Crystal; Space group; Theory; Result
CaTi₂Ga₄; I4/mmm, no. 139; PBEsol+DMFT; electronic heat capacity coefficient γ 20.300 mJ/(mol K²)
HfZn₅; P-62m, no. 189; r²SCAN; "energy above hull 87 meV/atom; cohesive energy 2.39 eV/atom; states at Fermi level 0.32 per eV per atom; unenhanced Sommerfeld coefficient 4.56 mJ/(mol K²); density 9.22 g/cm³; formation energy with spin-orbit coupling -0.102 eV/atom"
Ba₁₂Pd₅Au; C2/m, no. 12; r2SCAN+rVV10; "energy above hull 5 meV/atom; cohesive energy 3.36 eV/atom; states at Fermi level 0.58 per eV per atom; unenhanced Sommerfeld coefficient 24.8 mJ/(mol K²); density 4.81 g/cm³; formation energy with spin-orbit coupling -0.426 eV/atom"
TmScRh₂Te₂; I-42d, no. 122; r2SCAN+rVV10, harmonic; "top of the phonon spectrum by r2SCAN 246 cm⁻¹; vibrational entropy at 298 K by r2SCAN 213.0 J/(mol K); most imaginary phonon (negative, or 0 if there is none) by r2SCAN 0 cm⁻¹; root-mean-square displacement of Te along one axis at 0 K by r2SCAN 0.0327 Å; mean frequency of Te's vibrations by r2SCAN 139 cm⁻¹; mean force constant of Te by r2SCAN 157 N/m"
Sc3MgRu2; P4/mmm; r²SCAN; "vibrational entropy (50 K) 11.4 J/(mol K); vibrational entropy (100 K) 51.6 J/(mol K); vibrational entropy (200 K) 127.8 J/(mol K); vibrational entropy (298 K) 181.8 J/(mol K); vibrational entropy (600 K) 282.6 J/(mol K); vibrational entropy (1000 K) 358.2 J/(mol K)"
Na2Gd2MgSi4O12F2; P21/c; r²SCAN; "isochoric heat capacity (50 K) 60 J/(mol K); isochoric heat capacity (100 K) 166 J/(mol K); isochoric heat capacity (200 K) 317 J/(mol K); isochoric heat capacity (298 K) 402 J/(mol K); isochoric heat capacity (600 K) 511 J/(mol K); isochoric heat capacity (1000 K) 547 J/(mol K)"
Sc₂S₅; Imm2, no. 44; PET-MAD, harmonic, at constant volume, on a structure that the potential relaxed and DFT didn't; harmonic heat capacity at 298 K by a learned potential 156.8 J/(mol K)
Nb₂CN; P3m1, no. 156; PBEsol+DMFT; electronic heat capacity coefficient γ 7.452 mJ/(mol K²)
TmFe4Ge2; Pnnm; r²SCAN; "energy above hull 31 meV/atom; states at Fermi level 0.44 per eV per atom; unenhanced Sommerfeld coefficient 7.28 mJ/(mol K²); density 8.64 g/cm³; net moment without 4f moments 9.67 μB per formula unit"
Ba₄La₂RuSbO₁₂; C2/m, no. 12; r²SCAN; "isochoric heat capacity (50 K) 116 J/(mol K); isochoric heat capacity (100 K) 230 J/(mol K); isochoric heat capacity (200 K) 358 J/(mol K); isochoric heat capacity (298 K) 418 J/(mol K); isochoric heat capacity (600 K) 474 J/(mol K); isochoric heat capacity (1000 K) 490 J/(mol K)"
Zr2Mn3Fe; Ama2; r²SCAN; "energy above hull 70 meV/atom; cohesive energy 4.40 eV/atom; states at Fermi level 0.88 per eV per atom; unenhanced Sommerfeld coefficient 12.42 mJ/(mol K²); density 6.96 g/cm³"
RbGdCuS₃; Cmcm, no. 63; r2SCAN+rVV10; "energy above hull 61 meV/atom; cohesive energy 4.55 eV/atom; states at Fermi level 0.48 per eV per atom; unenhanced Sommerfeld coefficient 6.84 mJ/(mol K²); density 4.50 g/cm³"